DFT results

With r2SCAN meta-GGA, we obtain for Zr68Nb22B10 metallic glass (remark: a learned potential made the glass) a vibrational entropy at 300 K of 4.31 k_B per atom and a zero-point energy of 30.8 meV/atom. With r2SCAN meta-GGA, we obtain for amorphous W53Y47 (remark: a learned potential made the glass; the alloy has partly unmixed) a vibrational entropy at 300 K of 5.02 k_B per atom and a zero-point energy of 22.4 meV/atom. With r2SCAN+rVV10, we obtain for a-As5Te50S45 (remark: a learned potential made the glass) a vibrational entropy at 300 K of 5.11 k_B per atom and a zero-point energy of 27.6 meV/atom. Calculations on a-Ge44As24Se32 with r2SCAN+rVV10 (remark: a learned potential made the glass) yield a vibrational entropy at 300 K of 4.57 k_B per atom and a zero-point energy of 28.5 meV/atom.